## cobalt manganite (I4₁/a, no. 88), transition: Curie
r²SCAN+U fit to orders results
Curie-Weiss temperature from energy mapping: -177 K
magnon bandwidth from energy mapping: 43 meV
spin wave stiffness coefficient from exchange constants fitted to spin configurations: 118 meV Å²
expt.: CoMn2O4 (I41/amd): Curie-Weiss temperature -550 K (quenched from 1250 C)

## vanadium(IV) oxide (P2₁/c, no. 14), transition: Curie
r²SCAN+U fit to orders results
Curie-Weiss temperature from energy mapping: 181 K
magnon bandwidth from energy mapping: 142 meV
spin wave stiffness coefficient from exchange constants fitted to spin configurations: 189 meV Å²
expt.: Curie-Weiss temperature -720 K

## monoclinic double perovskite Lu₂NiMnO₆, transition: Curie
r²SCAN+U fit to orders results
Curie-Weiss temperature from energy mapping: 115 K
magnon bandwidth from energy mapping: 58 meV
spin wave stiffness coefficient from exchange constants fitted to spin configurations: 50 meV Å²

## KMn₂GaO₆ (Cmcm, no. 63), transition: Curie
r²SCAN+U fit to orders results
Curie-Weiss temperature from energy mapping: 122 K
magnon bandwidth from energy mapping: 46 meV